r2SCAN+U+rVV10 gives LiV2Br8 [C2/m] a conventional cell volume (Z = 2) of 676.3 Å³ and a volume per atom of 30.74 Å³.

r2SCAN predicts that YPtSiGe [Cm, No. 8] has a unit cell volume (Z = 8) of 601.8 Å³.

PBE predicts that LaYP2O8 [I-4m2] has a volume of the unit cell (24 atoms) of 318.5 Å³ and a volume per atom of 13.27 Å³.

r2SCAN predicts that RhPd3Cu12 [P4/mmm, No. 123] has a unit cell volume (Z = 1) of 197.1 Å³.

r2SCAN+rVV10 gives NiSnSb2S6 [P-31m, No. 162] a cell volume (10 atoms) of 220.2 Å³.

PBEsol gives In2B2AlSb5 [C222_1, No. 20] a unit cell volume of 1045 Å³ and a number of formula units Z of 4.

MS2 predicts that PbTiO3 [Amm2] has a cell volume V of 122.0 Å³, a number of atoms in the cell of 10 and a volume per atom of 12.20 Å³.

r2SCAN predicts that Ta3AlN [Cmcm, No. 63] has a unit cell volume (20 atoms) of 288.4 Å³ and a volume per atom of 14.42 Å³.

PET-OMat-S (machine-learned potential) gives GaAl2P3 [Imm2] a unit-cell volume (12 atoms) of 250.6 Å³ and a volume per atom of 20.88 Å³.

r2SCAN+U predicts that Tl4NpO5 [I4/m, No. 87] has a unit cell volume of 388.6 Å³, a number of atoms in the cell of 20 and a volume per atom of 19.43 Å³.

r2SCAN predicts that Mn2Ga5 [P4/mbm] has a unit cell volume (14 atoms) of 207.9 Å³ and a volume per atom of 14.85 Å³.

r2SCAN gives CaLaPt8B2 [P6/mmm] a conventional cell volume of 196.6 Å³ and a number of formula units Z of 1.

PBE predicts that HfTa2IrGe [P4/nmm, No. 129] has a volume of the conventional unit cell of 178.4 Å³ and a number of atoms in the cell of 10.

BEEF-vdW gives Fe7Co [R-3m] a cell volume (hexagonal axes) of 280.7 Å³, a number of atoms in the cell of 24 and a volume per atom of 11.69 Å³.

PBE predicts that Mn2FeGaC [P4/mmm, No. 123] has a unit cell volume of 54.35 Å³ and a number of formula units Z of 1.

r2SCAN gives MnFe2Co3 [P-3m1, No. 164] a cell volume of 69.00 Å³ and a number of formula units Z of 1.

CHGNet 0.3.0 (machine-learned potential) gives Lu2AsBi [R-3m] a cell volume V (hexagonal axes, 12 atoms) of 317.4 Å³.

PET-MAD-S 1.6 (machine-learned potential) predicts that BaSb [C2/m, No. 12] has a unit cell volume of 319.6 Å³ and a number of atoms in the cell of 8.

PBEsol predicts that Sc2Mo2BC2 [P1] has a conventional cell volume of 182.5 Å³ and a number of atoms in the cell of 14.

MACE-MPA-0 (machine-learned potential) predicts that LiInO2 [I41/amd] has a unit cell volume (16 atoms) of 181.6 Å³.

PET-OMat-S (machine-learned potential) gives Cd2ZnTe3 [P3m1, No. 156] a volume of the conventional unit cell of 204.3 Å³, a number of formula units Z of 1 and a volume per atom of 34.05 Å³.

PBEsol gives Al2SiGeO6 [P31m, No. 157] a volume of the unit cell of 112.9 Å³, a number of formula units Z of 1 and a volume per atom of 11.29 Å³.

r2SCAN+rVV10 gives LaNbSe4 [I-42m, No. 121] a conventional cell volume (12 atoms) of 356.9 Å³.

r2SCAN gives CrIrSi [Pnma] a unit cell volume (12 atoms) of 168.6 Å³.

r2SCAN gives MgMnSi [P4/nmm] a volume of the conventional unit cell (6 atoms) of 100.2 Å³.

LAK gives wurtzite cadmium selenide a conventional cell volume (4 atoms) of 121.9 Å³.

r2SCAN predicts that Ca3Ni7Si2 [R-3m, No. 166] has a unit cell volume (hexagonal axes) of 525.2 Å³ and a number of formula units Z of 3.

rev-vdW-DF2 predicts that TaI2ClF6 [P2_12_12, No. 18] has a unit-cell volume (20 atoms) of 499.8 Å³.

r2SCAN gives Fe7Pd3 [P-1, No. 2] a conventional cell volume of 259.6 Å³ and a number of formula units Z of 2.

PBEsol gives TaNb2C3 [I4/mmm, No. 139] a unit cell volume of 131.6 Å³, a number of atoms in the cell of 12 and a volume per atom of 10.97 Å³.

PBEsol gives zinc-blende AlP [F-43m] a cell volume of 163.6 Å³ and a number of formula units Z of 4.

rev-vdW-DF2 predicts that Hf2Ti2SSe7 [P3m1, No. 156] has a volume of the unit cell of 274.4 Å³ and a number of formula units Z of 1.